Calculated properties

rVV10 run on LaFe2Si (R-3m) finished: cell volume (hexagonal axes, Z = 3) = 224.9 Å³